Computed values

| compound | space group | theory | CIELAB lightness L* | a* (CIELAB colour) | b* (CIELAB color) | C*ab |
|---|---|---|---|---|---|---|
| AgCuPt₂ | R3m, No. 160 | r2SCAN meta-GGA | 83 | 1 | 5 | 5 |
| TiTe₂ | P6₃mc, No. 186 | r²SCAN+rVV10 | 65 | -3 | -2 | 4 |
| AlAuSc₂C | P4/mmm, No. 123 | r2SCAN meta-GGA | 74 | 2 | 3 | 4 |
| Ba3Au4Al2 | C2/m | r2SCAN meta-GGA | 76 | 1 | 6 | 6 |
| SrCa2Zn2Si2 | R-3m | r²SCAN+rVV10 | 75 | -2 | 3 | 4 |
| Ni₃Sc₂P₄ | P4̄m2, No. 115 | r2SCAN meta-GGA | 75 | -1 | 2 | 2 |
| GaAu₆Sr₂Si | R3̄m, No. 166 | r2SCAN meta-GGA | 82 | 0.00 | 8 | 8 |
| ZnRh₃Y₂Si₄ | P4̄m2, No. 115 | r2SCAN meta-GGA | 74 | 4 | 7 | 8 |